Simulation summary

## wurtzite AlN [P63mc], O on N's site next to Zr on Al's site
DFT-HSE06 results
net spin magnetic moment ms at defect charge +2: 0 Bohr magnetons
net spin magnetic moment ms at defect charge +1: 1 Bohr magnetons
net spin magnetic moment ms at defect charge -1: 1 Bohr magnetons
net spin magnetic moment ms at defect charge -2: 0 Bohr magnetons

## baddeleyite (ZrO2), V(Zr)–H(i)
DFT-HSE06 results
net spin magnetic moment ms at defect charge -3: 0 Bohr magnetons

## anatase TiO2 [I41/amd, #141], V(Ti)–H(i)
DFT-HSE06 results
remark: the host may rearrange around v_Ti–H_i(+1)
net spin magnetic moment ms at defect charge +1: 2 Bohr magnetons

## ceria (CeO2), point defect V(O)
DFT-HSE06 results
net spin magnetic moment ms at defect charge +2: 0 Bohr magnetons

## HfZrO4 (hafnium zirconium oxide) [Pc, #7], Al(Hf)–F(O), atomically ordered alloy
DFT-HSE06 results
net spin magnetic moment ms at defect charge +1: 1 Bohr magnetons
net spin magnetic moment ms at defect charge 0: 0 Bohr magnetons
net spin magnetic moment ms at defect charge -1: 1 Bohr magnetons
net spin magnetic moment ms at defect charge -2: 0 Bohr magnetons

## 4H-SiC [P63mc], Mg on Si's site next to a vacancy of Si
DFT-HSE06 results
remark: Mg_Si–v_Si(-3) can rearrange into a lower defect; Mg_Si–v_Si can rearrange into a lower defect
net spin magnetic moment ms at defect charge -3: 3 Bohr magnetons

## C [Fd-3m, #227], P(C)–C(i)
DFT-HSE06 results
remark: the host may rearrange around P_C–C_i(-1)
net spin magnetic moment ms at defect charge -1: 0 Bohr magnetons

## α-SnO [P4/nmm], K on Sn's site
DFT-HSE06 results
net spin magnetic moment ms at defect charge -1: 0 Bohr magnetons